{"formula": "Ge3Sn3N8", "sg": "Pm", "xc": "DFT-PBEsol", "volume of the conventional unit cell [Å³]": 201.2, "number of formula units Z": 1}
{"formula": "InGa4N2As3", "sg": "R3m", "xc": "DFT-PBEsol", "unit-cell volume (hexagonal axes, Z = 3) [Å³]": 563.8}
{"formula": "cubic CuMgPdZr", "sg": "F4̄3m", "xc": "PET-OMat-S (machine-learned potential)", "cell volume V (16 atoms) [Å³]": 272.4, "volume per atom [Å³]": 17.02}
{"formula": "rhombohedral CaNi₂Sb₂Zr", "sg": "R3m", "xc": "DFT-PBEsol", "volume of the unit cell (hexagonal axes) [Å³]": 354.8, "number of formula units Z": 3}
{"formula": "monoclinic Cl₄CrV", "sg": "C2/c", "xc": "r2SCAN+U", "unit-cell volume [Å³]": 555.8, "number of formula units Z": 4}
{"formula": "orthorhombic K₂O₂", "sg": "Cmce", "xc": "r2SCAN0", "volume of the unit cell [Å³]": 296.0, "number of atoms in the cell": 16}
{"formula": "monoclinic CrP₄", "sg": "C2/c", "xc": "vdW-DF2", "volume of the unit cell (20 atoms) [Å³]": 343.4, "volume per atom [Å³]": 17.17}
{"formula": "HgIn2Se4", "sg": "I-4", "xc": "HSEsol", "unit cell volume (Z = 2) [Å³]": 394.7}